Q: What does PBE+D3 give for cubic cesium silver bismuth bromide (remark: the highest of several)?
A: The ωLO(Γ) is 175 cm-1.